With r2SCAN, we obtain for Lu4Te4O26S4 [P-1, #2] an energy above hull of 0.0 meV/atom, a cohesive energy of 5.03 eV/atom, a density of 5.27 g/cm³ and a formation energy with spin-orbit coupling of -2.071 eV/atom. With r²SCAN+U, we obtain for ZnMnSnO4 [P4122] an energy above hull of 0.0 meV/atom, a density of 5.93 g/cm³ and a formation energy with spin-orbit coupling of -1.903 eV/atom. With r2SCAN, we obtain for LiGeS2 [P-1, #2] an energy above hull of 31 meV/atom, a cohesive energy of 3.66 eV/atom and a density of 2.82 g/cm³. With r²SCAN+U, we obtain for MnKCl3 [Pm-3m, #221] an energy above hull of 22 meV/atom and a density of 2.62 g/cm³. In the lab, MnKCl3 (tetragonal perovskite) shows a density of 2.67 g/cm³ (flotation in toluene). Calculations on ErCuS2 [Pnma] with r2SCAN (remark: 4f levels left out) yield an energy above hull of 0.0 meV/atom and a density of 6.07 g/cm³. As measured, ErCuS2 (orthorhombic ErCuS2 type, P212121) has a density of 6 g/cm³ (X-ray density). With r²SCAN+rVV10, we obtain for C13H14Cl2F6N3P [P-1, #2] an energy above hull of 230 meV/atom, a cohesive energy of 4.67 eV/atom and a density of 1.81 g/cm³. Calculations on MgMnSiO5 [P-1] with r²SCAN+U yield an energy above hull of 62 meV/atom and a density of 3.94 g/cm³. With r²SCAN+U, we obtain for NiSe2O5 [Pbcn, #60] an energy above hull of 0.0 meV/atom and a density of 4.68 g/cm³.